Calculated properties

## AgIrF6 [R-3], (01-12) surface, ending in F over 2 F
DFT (r2SCAN) results
calculated energy gap at the surface: 0.25 eV

## MoSb2O6 (100) [#2], terminated by Sb over O and O
DFT (r2SCAN) results
calculated energy gap at the surface: 1.75 eV